1. In₂AlGaSe₆ in R3m, no. 160, SL with (m, n) = (1, 1): SevenNet-l3i5+D3(BJ) (machine-learned potential) B0 34 GPa
2. Sc6Ru5Si in Cmmm, (100) surface, ending in Sc6Ru5Si over Sc6Ru5Si: r²SCAN WF 4.00 eV
3. Cs₂AgGdCl₆ in Fm3̄m, no. 225, Mössbauer hyperfine parameters of 155Gd: r2SCAN+rVV10 isomer shift δ at the Gd site referred to a source embedded in SmPd₃ 0.50 mm/s, gadolinium nuclear quadrupole coupling e²Qq 0.00 mm/s
4. amorphous Si–La–O–N (26.9 at.% Si, 10.5 at.% La, 48.8 at.% O and 13.8 at.% N): HSE06 (remark: a learned potential made the glass) calculated band gap including tail states 4.731 eV
5. MgAg₇Ga₂Sn₂ in Cmmm, no. 65: r²SCAN resistivity–mean free path product along the worst axis 12.6 ×10⁻¹⁶ Ω m²
6. PtIn₂GeO₆ in R3, no. 146, +3.6% [0001] uniaxial strain, lateral dimensions fixed: PBEsol strain energy 8.022 meV per atom, longitudinal stress in uniaxial tension (+) or compression (−) 6.452 GPa
7. Pb₄Sn₂TaAsO₁₃ in C2, no. 5, (111) surface: r²SCAN surface energy per unit area 0.93 J/m2
8. BaMgPt in P4/nmm, no. 129: r²SCAN calculated band gap 0.00 eV
9. FeCo₄Ir in P4/mmm, no. 123: r²SCAN DOS(EF) 0.66 per eV per atom
10. Ge₂As₂Se₅ in P3̄m1, no. 164, (0001) surface: r2SCAN+rVV10 depth of the conduction band minimum below the vacuum level in semilocal DFT 4.27 eV, surface ionization energy (IE) calculated with a semilocal XC functional 4.72 eV
11. rhombohedral samarium oxide fluoride, vacancy on the F sublattice (VF), at the chemical potential limit most favorable to the defect: r2SCAN with HSE06 band edges (remark: further charges may be stable) defect formation energy of the +1 charge state for EF at the valence band edge -4.26 eV, defect formation energy of the -1 charge state for EF at the valence band edge 5.91 eV
12. Fe2VTe4 in C2/m: r²SCAN density of states at the Fermi energy including spin-orbit interaction 0.47 per eV per atom
13. CaLu2AlO in P4/mmm: HSE06 elastic constant C33 134.6 GPa, elastic constant C44 58.36 GPa, ν_VRH 0.203, longitudinal sound speed in the polycrystalline material 4.609 km/s, polycrystalline shear wave velocity 2.812 km/s, θD from the mean sound velocity 338.6 K
14. antiperovskite Mg₃SbN, (210) surface, terminated by a half-occupied layer of MgSb, with Mg₂N beneath, from the bulk band edges: HSE06 conduction band minimum below the vacuum level 3.22 eV
15. RbKTcF₆ in P3̄1c, no. 163: r²SCAN formation energy relative to the convex hull 45 meV per atom, atomisation energy per atom 4.28 eV/atom, mass per unit volume 3.52 g cm⁻³
16. ZnSiN2 in R-3m, +1% uniaxial strain along [11-20], other dimensions held: HSE06+BSE 589 nm refractive index with excitonic contributions included 2.536; vs experiment: ZnSiN2 (Pna21): refractive index = 2.205 (film, at 676.4 nm, along c, TE max guided mode, assumed to be n_z)